According to r²SCAN shifted to the HSE06 gap, PbHoCuSe3 in Pnma has a refractive index at 589 nm (along a) of 3.47, a refractive index at 589 nm (along b) of 3.68 and a refractive index at 589 nm (along c) of 3.46. According to r²SCAN shifted to the HSE06 gap, the rubidium yttrium plutonium oxide Rb4YPu3O12 in I4/mmm has a refractive index at 589 nm (across c) of 2.34 and a refractive index at 589 nm (along c) of 2.39. According to r²SCAN shifted to the HSE06 gap, La3NiAlS7 in P63 has a refractive index at 589 nm (across c) of 2.52 and a refractive index at 589 nm (along c) of 2.55. At the r²SCAN shifted to the HSE06 gap level, Sr2LuOsO6 in P21/c shows a refractive index at 589 nm (along b) of 2.28, a refractive index at 589 nm (at 6° from a) of 2.28 and a refractive index at 589 nm (nearly perpendicular to the ab plane) of 2.36. At the r²SCAN shifted to the HSE06 gap level, the zinc indium aluminum fluoride ZnInAlF6 in Imma shows a refractive index at 589 nm (along a) of 1.68, a refractive index at 589 nm (along b) of 1.63 and a refractive index at 589 nm (along c) of 1.65. At the r²SCAN shifted to the HSE06 gap level, the gallium rhodium oxide GaRhO3 in R-3 shows a refractive index at 589 nm (across c) of 2.47 and a refractive index at 589 nm (along c) of 2.55. At the r²SCAN+rVV10 shifted to the HSE06 gap level, Ho7FeI12 in R-3 shows a refractive index at 589 nm (across c) of 2.76 and a refractive index at 589 nm (along c) of 2.72. At the r²SCAN shifted to the HSE06 gap + SOC level, PbYAgF6 in P-31c shows a refractive index at 589 nm (across c) of 1.62 and a refractive index at 589 nm (along c) of 1.60. According to r²SCAN shifted to the HSE06 gap, CuP2O6 in C2/c has a refractive index at 589 nm (at 7° from c) of 1.48, a refractive index at 589 nm (along b) of 1.57 and a refractive index at 589 nm (nearly perpendicular to the bc plane) of 1.60. At the r²SCAN shifted to the HSE06 gap + SOC level, Ba2BiBr in R-3m shows a refractive index at 589 nm (across c) of 2.46 and a refractive index at 589 nm (along c) of 3.15. At the r²SCAN shifted to the HSE06 gap + SOC level, the lead gallium chloride Pb3GaCl7 in C2/m shows a refractive index at 589 nm (at 9° from c) of 2.18, a refractive index at 589 nm (nearly perpendicular to the bc plane) of 2.24 and a refractive index at 589 nm (along b) of 2.30. At the DFT-r2SCAN level, TiGeO4 in Cmmm (superlattice period 1 + 1) (remark: doubtful: two programs disagree under PBEsol) shows a refractive index at 589 nm of 2.474 and an extinction coefficient at 193 nm of 0.918. According to r²SCAN shifted to the HSE06 gap, YMg3P3 in P63/mmc has a refractive index at 589 nm (across c) of 3.21 and a refractive index at 589 nm (along c) of 3.18. According to r²SCAN shifted to the HSE06 gap, the strontium palladium molybdenum oxide Sr2PdMoO6 in C2/m has a refractive index at 589 nm (at 7° from a) of 2.33, a refractive index at 589 nm (along b) of 2.62 and a refractive index at 589 nm (nearly perpendicular to the ab plane) of 2.65. At the r²SCAN+U shifted to the HSE06 gap level, the thallium chromium oxide TlCr3O8 in C2/m shows a refractive index at 589 nm (at 41° from c) of 2.29, a refractive index at 589 nm (at 46° from a) of 2.35 and a refractive index at 589 nm (at 4° from b) of 2.41. At the r²SCAN+rVV10 shifted to the HSE06 gap level, C12H6N4 in P21/c shows a refractive index at 589 nm (at 25° from a) of 1.53, a refractive index at 589 nm (along b) of 2.00 and a refractive index at 589 nm (at 23° from c) of 2.27.